monoclinic Hf1 S4 Ti1 in P2_1/m | PBEsol+U+D3(BJ)-ATM | volume of the unit cell (12 atoms): 213.4 Å³
monoclinic Cl5 Gd3 O2 in P2_1/m | r2SCAN+rVV10 | volume of the unit cell: 395.0 Å³ | number of atoms in the cell: 20
tetragonal Ga1 In1 N4 Y2 in P-42m | PBEsol | volume of the unit cell: 125.7 Å³ | number of formula units Z: 1
coronene (C24H12) | PET-OMAD-S+D3(BJ) (machine-learned potential) | volume of the unit cell (72 atoms): 656.9 Å³ | volume per atom: 9.124 Å³
hexagonal Pb6 S5 Se1 in P-62m | HSE06 | volume of the unit cell: 328.3 Å³ | number of formula units Z: 1
monoclinic Al4 Ti3 W1 in C2/m | LDA | volume of the unit cell: 240.7 Å³ | number of atoms in the cell: 16
trigonal Al1 As2 Ga1 in P3m1 | PBEsol | volume of the unit cell: 182.5 Å³ | number of formula units Z: 2
MgZn3STeSe2 in Pmm2 | r2SCAN | volume of the unit cell: 192.9 Å³ | number of formula units Z: 1
Ge3Si in Cm | GFN1-xTB (tight binding) | volume of the unit cell: 569.6 Å³ | number of formula units Z: 6
triclinic Au3 Ge2 in P-1 | PET-OMat-S (machine-learned potential) | volume of the unit cell (10 atoms): 195.0 Å³
Hf3PtSe6Te2 in P2/m | r2SCAN+D3(BJ) | volume of the unit cell: 312.0 Å³ | number of atoms in the cell: 12
Cs2TaSCl5 in I4mm | rev-vdW-DF2 | volume of the unit cell: 541.4 Å³ | number of formula units Z: 2
W3N2 in R-3m | PBEsol | volume of the unit cell (hexagonal axes, 15 atoms): 167.9 Å³ | volume per atom: 11.19 Å³
monoclinic vanadyl molybdate (VMoO5) in Cc | r2SCAN+U | volume of the unit cell (28 atoms): 398.7 Å³
tetragonal Ge1 Hf4 Pt1 in P4/mcc | r2SCAN | volume of the unit cell (Z = 2): 234.6 Å³
CdHg5 in P-62m | PBEsol | volume of the unit cell: 138.0 Å³ | number of formula units Z: 1
tetragonal anhydrous magnesium chloride (MgCl2) in P4_2/mnm | PET-MAD-S 1.6+D3(BJ) (machine-learned potential) | volume of the unit cell (6 atoms): 128.7 Å³
monoclinic trilithium tantalate (Li3TaO4) in C2/m | PET-MAD-S 1.6 (machine-learned potential) | volume of the unit cell (Z = 2): 149.1 Å³ | volume per atom: 9.320 Å³
monoclinic Cu3 Te2 in P2_1/m | r2SCAN | volume of the unit cell (10 atoms): 198.5 Å³
SrSeO3 in P21/m | MACE-MPA-0 (machine-learned potential) | volume of the unit cell: 161.6 Å³ | number of formula units Z: 2
tetragonal Cu4 Rh1 Zn5 in P4/mmm | PBEsol | volume of the unit cell (Z = 1): 124.8 Å³ | volume per atom: 12.48 Å³
orthorhombic Nb1 O10 Sb1 Ta2 in Pmm2 | r2SCAN | volume of the unit cell: 173.9 Å³ | number of atoms in the cell: 14
trigonal Ba1 H1 P1 Zn1 in P3m1 | MACE-MPA-0+D3(BJ) (machine-learned potential) | volume of the unit cell: 76.40 Å³ | number of formula units Z: 1 | volume per atom: 19.10 Å³
orthorhombic Ag1 Li18 O36 Ta17 in Amm2 | r2SCAN | volume of the unit cell: 1380 Å³ | number of formula units Z: 2
gallium monoarsenide (GaAs) | PET-OMat-S (machine-learned potential) | volume of the unit cell: 190.6 Å³ | number of atoms in the cell: 8
orthorhombic Cu1 Ir2 Y2 in Immm | r2SCAN | volume of the unit cell (10 atoms): 195.0 Å³
rhombohedral dirubidium oxide (Rb2O) in R-3m | r2SCAN+rVV10 | volume of the unit cell (hexagonal axes, 18 atoms): 486.9 Å³
rhombohedral Al2 As1 Ga4 N3 P2 in R3 | PBEsol | volume of the unit cell (hexagonal axes): 559.7 Å³ | number of formula units Z: 3
tetragonal Al4 In1 N5 in I4/m | LDA | volume of the unit cell: 180.9 Å³ | number of formula units Z: 2
InMoO in P-3m1 | r2SCAN | volume of the unit cell: 96.54 Å³ | number of formula units Z: 2
monoclinic Co1 Mn2 Ni1 in C2/m | MACE-MPA-0 (machine-learned potential) | volume of the unit cell: 184.9 Å³ | number of atoms in the cell: 16
rhombohedral Cd1 In1 P1 S1 in R3m | r2SCAN | volume of the unit cell (hexagonal axes, 12 atoms): 307.2 Å³